First-principles data

crystal & symmetry & method & result \\
\hline
Hf$_{5}$Ni$_{2}$Pt & Ibam, No. 72 & r2SCAN & ΔE$_{hull}$ 45 meV/atom; cohesive energy of the solid 6.37 eV atom⁻¹; D(E$_{F}$) 0.96 per eV per atom; Sommerfeld constant without mass enhancement 18.08 mJ/(mol K²); ρ 13.76 g/cm³; DFT+SOC formation energy -0.532 eV atom⁻¹ \\
La8Ru3Rh2 & C2/m & r2SCAN & ΔE$_{hull}$ 49 meV/atom; cohesive energy of the solid 5.13 eV atom⁻¹; D(E$_{F}$) 0.33 per eV per atom; Sommerfeld constant without mass enhancement 10.0 mJ/(mol K²); ρ 6.91 g/cm³ \\